DFT results

We ran HSE on Li₇PaO₆ in P1 and found that its calculated minimum direct energy gap is 5.57 eV, its calculated band gap including spin-orbit coupling is 5.34 eV and its calculated Eg^dir (with SOC) is 5.38 eV.
We ran r2SCAN+rVV10 shifted to the HSE06 gap on CaSnI₄ in P2/m and found that its RI (589 nm, ⊥ bc plane) is 2.39, its refractive index at 589 nm for light polarized along b is 2.47 and its n (E ∥ c, λ = 589 nm) is 2.48.
When Rb2Cu(H2P2O7)2·2H2O in P-1 is calculated with r²SCAN, the 1D u_rms(Rb) at 298 K is 0.166 Å, the 1D u_rms(Cu) at 298 K is 0.123 Å, the 1D u_rms(H) at 298 K is 0.189 Å, the 1D u_rms(P) at 298 K is 0.121 Å and the 1D u_rms(O) at 298 K is 0.153 Å.
We ran r²SCAN on La₃RhPt in P2₁/m and found that its worst-axis ρ0λ is 37.1 ×10⁻¹⁶ Ω m².